Simulation summary

## O$_{5}$Ti$_{2}$V (C2/c, no. 15), start: r²SCAN+U
G₀W₀@r2SCAN+U results
splitting of the conduction edge between the spins by G0W0 from r2SCAN+U: 0.00 eV
splitting of the valence edge between the spins by G0W0 from r2SCAN+U: 0.00 eV